Compound & Symmetry & Case & Method & Remark & Result \\
\hline
Sn$_{2}$Pt$_{3}$Li & No. 191 & pair: Li Sn & PET-MAD scaled to r2SCAN, in a cluster expansion on structures that the potential relaxed and DFT didn't & - & disordering temperature T$_{dis}$ (DFT-scaled MLIP-CE) 1538 K; temperature of complete disorder from a cluster expansion fitted to a machine-learned potential and scaled to DFT 1555 K; proportion of anti-site defects at 1000 K (MLIP-based CE, DFT-scaled) 0.7 %; E$_{ord}$ (MLIP-CE, scaled to DFT) 45 meV per atom \\
BeZrSi & No. 194 & pair: Be Si & PET-MAD scaled to r2SCAN+rVV10, in a cluster expansion on structures that the potential relaxed and DFT didn't & - & disordering temperature T$_{dis}$ (DFT-scaled MLIP-CE) 2590 K; temperature of complete disorder from a cluster expansion fitted to a machine-learned potential and scaled to DFT 2700 K; proportion of anti-site defects at 1000 K (MLIP-based CE, DFT-scaled) 0.0 %; E$_{ord}$ (MLIP-CE, scaled to DFT) 164 meV per atom \\
HfSiS & No. 129 & pair: S Si & PET-MAD scaled to r2SCAN, in a cluster expansion on structures that the potential relaxed and DFT didn't & or higher & disordering temperature T$_{dis}$ (DFT-scaled MLIP-CE) 4000 K; temperature of complete disorder from a cluster expansion fitted to a machine-learned potential and scaled to DFT 4000 K \\